First-principles data

## P63/mmc Ru(0001) on P-62m Pd2Si(11-21)
r²SCAN+rVV10 results
work of separation: 4.19 J/m²
shortest nearest-neighbour distance across the interface: 2.38 Å
ΔΦ (Ru relative to Pd2Si): -0.0749 eV